Simulation summary

* ordered Hf2NiSb0.5As0.5 (Pm, No. 6): r2SCAN meta-GGA E_above_hull 31 meV/atom, E_coh 5.71 eV per atom, density of states at the Fermi level 0.65 per eV per atom, Sommerfeld constant without mass enhancement 6.16 mJ/(mol K²), ρ_calc 11.78 g/cc, formation energy with SOC -0.694 eV per atom